According to DFT-r2SCAN, rock-salt TaC (Fm-3m) (wavelength: 633, thickness: 10) has a yellowness b* of 29, a chroma C* of 29, a share of sunlight that a flat surface absorbs of 30 %, a transmittance of daylight through a film 10 nm thick of 46 %, a width of the hyperbolic range of photon energy of 0.00 eV and a contrast of the reflectance between polarisations at 633 nm of 0 points.